First-principles data

Calculations on NaCaMgAlS4 in Pc with DD-r2SCANH yield a smallest vertical gap relative to the band gap Eg, both from DD-r2SCANH of 0.00 eV. With DD-r2SCANH, we obtain for calcite-type aluminium orthoborate in R-3c, no. 167 a smallest vertical gap relative to the band gap Eg, both from DD-r2SCANH of 0.11 eV. Calculations on Zn5Ga3Al2As5S5 in Pmm2 with DD-r2SCANH with spin-orbit coupling yield a smallest vertical gap relative to the band gap Eg, both from DD-r2SCANH of 0.00 eV. Calculations on Al1 Mg1 Na1 S4 Zn1 in I-4, no. 82 with DD-r2SCANH with spin-orbit coupling yield a smallest vertical gap relative to the band gap Eg, both from DD-r2SCANH of 0.00 eV. With DD-r2SCANH with spin-orbit coupling, we obtain for Be1 O3 Zn2 in Cmc21, no. 36 a smallest vertical gap relative to the band gap Eg, both from DD-r2SCANH of 0.00 eV. Calculations on As1 P4 Y1 in P21/m, no. 11 with DD-r2SCANH with spin-orbit coupling yield a smallest vertical gap relative to the band gap Eg, both from DD-r2SCANH of 0.51 eV. With DD-r2SCANH with spin-orbit coupling, we obtain for orthorhombic zinc germanium dinitride in Pna21, no. 33 a smallest vertical gap relative to the band gap Eg, both from DD-r2SCANH of 0.00 eV.